Computed values

Formula	Symmetry	Case	measured	Theory	Remark	Result
lithium manganese antimonide (LiMnSb)	P4/nmm	-	-	r²SCAN	-	θ$_{CW}$ -1530 K
In$_2$BP$_3$	I$\bar{4}$m2	-1.5% biaxial strain in the (001) plane, other dimensions held	-	r²SCAN	-	avg. NN distance r$_{NN}$ 2.294 Å; shortest B nearest-neighbour distance 2.123 Å; maximum first-shell bond length around boron 2.123 Å
orthorhombic BaPdS$_2$(110) covered by cubic YH$_2$(111)	-	-	-	r2SCAN+rVV10	this method failed a lab check: work of separation	ideal work of separation 1.39 J/m^2
YTeO$_4$F	C2/m	-	-	r²SCAN	-	electric field gradient V$_{zz}$ at Y -5.48 ×10²¹ V/m²; asymmetry parameter of the electric field gradient at Y 0.75; electric field gradient V$_{zz}$ at Te 7.33 ×10²¹ V/m²; asymmetry parameter of the electric field gradient at Te 0.95; electric field gradient V$_{zz}$ at F 3.22 ×10²¹ V/m²; asymmetry parameter of the electric field gradient at F 0.26
C$_{11}$H$_{14}$O$_8$	P2$_1$	-	-	HSE06	-	calculated band gap 5.8 eV
TiNbAu	P4/nmm	at 4 GPa	-	r²SCAN	-	electronic density of states near the Fermi level (within about 0.2 eV) 0.853 states/eV per atom
(100) m-hafnium oxide surface	-	15.1 Å film	HfO2 (phase not stated): surface electron affinity = 2.5 eV	sX-LDA	-	surface EA 3.7 eV
strontium calcium bromide (SrCaBr$_4$)	P2/m	-	-	r2SCAN+rVV10	-	formation enthalpy -2.3 eV/atom
B1 MgO(100) covered by face-centered cubic Th(100)	-	-	-	r2SCAN+rVV10	this method failed a lab check: work of separation	ideal work of separation 0.693 J/m^2
Sr2CuPtO6	P21/c	-	-	r2SCAN+U	-	DOS(E$_F$) 0.36 per eV per atom
strontium bismuth oxide (Sr$_4$Bi$_2$O)	I4mm	-	-	HSE06	-	calculated band gap 1.4 eV
intermetallic HfTiCu	P4/mmm	-	-	HSE06	-	formation enthalpy -0.1 eV/atom